r²SCAN+rVV10 predicts that 1L-h-BN in contact with TaN(100) has a contact work function of 3.082 eV.